Simulation summary

Task: estimate the r²SCAN+rVV10 result for cotunnite-type BaBrCl.
Answer: density 4.54 g/cm^3, energy relative to competing phases -21 meV per atom and cohesive energy Ec 4.50 eV/atom
Experimentally, BaBrCl (Pnma) has a density of 4.5 g/cm³ (Eu-doped).

Task: estimate the GGA-PBEsol result for BaCo2Si2 [I4/mmm].
Answer: density 5.761 g/cm^3, mean nearest-neighbour (NN) spacing 2.447 Å, unit-cell edge length a 3.880 Å, c-axis lattice parameter 11.92 Å and average nearest-neighbor distance at the 4-coordinate Si site 2.227 Å

Q: What does r²SCAN give for MgSc₃CO₃ [Pm3̄m]?
A: The density is 4.09 g/cm^3, the energy relative to competing phases is 85 meV per atom, the cohesive energy Ec is 6.31 eV/atom and the total density of states (TDOS) at EF is 0.16 per eV per atom.

Task: estimate the r²SCAN result for Nb₈C [P2₁/m].
Answer: density 8.32 g/cm^3, energy relative to competing phases 30 meV per atom, cohesive energy Ec 6.73 eV/atom and total density of states (TDOS) at EF 1.07 per eV per atom

Task: estimate the r²SCAN+rVV10 result for AgTa3V2O13 [C2].
Answer: density 6.90 g/cm^3, energy relative to competing phases 49 meV per atom and cohesive energy Ec 6.60 eV/atom

Task: estimate the r²SCAN+U result for FeTi₂O₂(PO₄)₂ [P2₁/c].
Answer: density 3.54 g/cm^3 and energy relative to competing phases -7 meV per atom

Q: What does r²SCAN+rVV10 give for amorphous silicon aluminum oxynitride (Al/(Si+Al) = 0.27, N/(N+O) = 0.58) (remark: a learned potential made the glass)?
A: The density is 2.938 g/cm^3, the Young's modulus E is 184.638 GPa, the average cation coordination is 4.045, the average nearest-neighbor bond length is 1.743 Å and the energy of formation ΔEf is -1.847 eV/atom.

Q: What does r²SCAN give for L12 Ni₃Al?
A: The density is 7.69 g/cm^3, the energy relative to competing phases is -34 meV per atom, the cohesive energy Ec is 4.81 eV/atom and the total density of states (TDOS) at EF is 0.51 per eV per atom.
In the lab, it shows a density of 7.5 g/cm³ and a cohesive energy of 4.62 eV per atom (L1_2).